Computed values

Calculations on CuCo<sub>2</sub>F<sub>9</sub> (space group No. 5) with r²SCAN+U yield a unit-cell volume of 323.0 Å³ and a number of atoms in the cell of 24.

With r2SCAN, we obtain for Ga<sub>2</sub>S<sub>2</sub>Se (space group No. 109) a unit cell volume of 498.1 Å³ and a number of atoms in the cell of 20.

Calculations on InGa<sub>4</sub>Al<sub>5</sub>Sb<sub>8</sub>As<sub>2</sub> (space group No. 3) with r²SCANh yield a volume of the conventional unit cell of 562.0 Å³, a number of atoms in the cell of 20 and a volume per atom of 28.10 Å³.

With LDA, we obtain for In<sub>2</sub>Al<sub>2</sub>As<sub>3</sub>Sb (space group No. 38) (remark: doubtful) a unit-cell volume of 421.5 Å³ and a number of formula units Z of 2.